BaAg₂GeSe₂S₂ in C2
functional: r²SCAN+rVV10
volume of the conventional unit cell: 396.6 Å³
number of atoms in the cell: 16
volume per atom: 24.79 Å³

ordered Ge₀.₅Si₀.₅C in Pmm2
functional: PBEsol
unit cell volume: 46.50 Å³
number of atoms in the cell: 4

Y₃ScBi₄O₁₂ in Pm
functional: MACE-MPA-0 (machine-learned potential)
unit cell volume: 309.9 Å³
number of atoms in the cell: 20
volume per atom: 15.50 Å³

Sc₃Sb₂Te in I4/mmm
functional: r2SCAN
unit cell volume (12 atoms): 305.3 Å³
volume per atom: 25.44 Å³